Simulation summary

ordered Ba3Mg0.5Zn0.5S4 (#155) by HISS+SOC -> lowest optical-branch frequency at the BZ center (negative for an imaginary mode) 59.45 cm^-1
NTi3Zn (#194), (10-10) face, 19.6 Å film by OFR2 -> near-Fermi-level density of states (DOS, window half-width ≈ 0.2 eV) 0.609 states/eV per atom
La3S2Se (#71) by r²SCAN+rVV10 -> lightness (L*) 60, color coordinate a* 28, b* (CIELAB color) 10, CIELAB chroma 30
CaSn(BO3)2 (R-3), F on O's site, in the growth that favours it most by r²SCAN with HSE06 band edges -> defect formation energy at mid-gap 0.94 eV